{"formula": "HfMoCr4", "sg": "F-43m", "case": "neutral Mo vacancy, 24-atom cell, from the pure elements", "xc": "SevenNet-0 (machine-learned potential)", "E_f [eV]": 3.23}
{"formula": "LaGaBi2 intermetallic", "sg": "P6/mmm, #191", "case": "point defect V_La×, La-rich", "xc": "r²SCAN+rVV10", "remark": "ends as another defect, in which one Ga atom has left its own site and ends 1.1 Å from the empty one", "E_f [eV]": 4.95}